- γ-yttrium disilicate: PBEsol cell volume V 282.1 Å³, number of atoms in the cell 22
- Ba4Mg3Au2 [C2/m]: r2SCAN unit-cell volume 649.8 Å³, number of formula units Z 2, volume per atom 36.10 Å³
- Mg3Rh4Ga [P4/mmm]: PBEsol volume of the unit cell (8 atoms) 114.2 Å³
- SnPt2S6 [C2/m]: r²SCAN+D3(BJ) conventional cell volume 374.3 Å³, number of formula units Z 2
- NaSrIrH6 [P3m1]: PBEsol conventional cell volume 99.50 Å³, number of atoms in the cell 9, volume per atom 11.05 Å³
- CuVO3 [C2/c]: r2SCAN cell volume V 523.2 Å³, number of atoms in the cell 40, volume per atom 13.08 Å³
- CoNiZrTiO6 [R3]: CHGNet 0.3.0 (machine-learned potential) unit-cell volume (hexagonal axes) 334.3 Å³, number of atoms in the cell 30, volume per atom 11.14 Å³
- Fe6AlBiN2 [Fm-3m]: PET-OMat-S (machine-learned potential) unit-cell volume 470.4 Å³, number of formula units Z 4, volume per atom 11.76 Å³
- LaPd4Ag2 [I4/mmm]: PET-OMAD-S (machine-learned potential) volume of the unit cell 249.5 Å³, number of atoms in the cell 14
- CsBiF6 [R-3]: LDA cell volume (hexagonal axes) 395.7 Å³, number of atoms in the cell 24, volume per atom 16.49 Å³
- LaSc2CrTe6 [Cmc21]: HSE06 volume of the conventional unit cell (Z = 4) 1331 Å³
- calcium indate [Pnma]: HSEsol cell volume V 342.2 Å³, number of atoms in the cell 28
- Sr2SnF6 [P-1]: r²SCAN+rVV10 unit-cell volume 289.4 Å³, number of atoms in the cell 18
- rock-salt GeSe [Fm-3m]: WC cell volume V 172.7 Å³, number of atoms in the cell 8
- BaSrMg4Cu4 [Cmmm]: MS0 unit cell volume 456.2 Å³, number of atoms in the cell 20
- C15 CaAl2 [Fd-3m]: r²SCAN+SOC unit cell volume (Z = 8) 508.0 Å³